Computed values

According to r²SCAN+SOC, La4ZrN5 (I4/m) has a computed energy band gap of 0.0 eV. According to DFT-HSE06, a random mixed crystal of Lu0.5Sc1.5Si2O7 (C2/m) has a computed energy band gap of 6.4 eV. At the DFT-HSE06 level, LiYbGaF6 (P-31c) shows a computed energy band gap of 1.9 eV. According to DFT-HSE06, Hf4Si2GeZn (P-6m2) has a computed energy band gap of 0.0 eV. At the DFT-r2SCAN level, EuOF (R-3m) shows a computed energy band gap of 0.3 eV. According to DFT-HSE06, Ni3Rh2Te8 (C2/m) has a computed energy band gap of 0.0 eV. According to HSE06+D3, SO2 (Aea2) (under uniaxial strain of +1.6% in the [100] direction) has a computed energy band gap of 4.5 eV. At the DFT-HSE06 level, LaAgPb (P63mc) shows a computed energy band gap of 0.0 eV. At the r²SCAN+rVV10 level, Sn3Ge2Si (P3m1) (remark: doubtful: so small a gap may close between the k-points) shows a computed energy band gap of 0.1 eV. At the DFT-HSE06 level, Sr2Pb2HoCu3O8 (P2_1/c) (remark: 4f levels left out) shows a computed energy band gap of 2.4 eV. According to DFT-r2SCAN, Sc3Ru3GeP2 (P-62m) has a computed energy band gap of 0.0 eV. At the DFT-HSE06 level, Co4Ni (Immm) (+2.4% biaxial strain in the (100) plane, other dimensions held) shows a computed energy band gap of 0.0 eV. At the DFT-HSE06 level, CaCo3O(PO4)3 (P2_1/m) shows a computed energy band gap of 2.3 eV.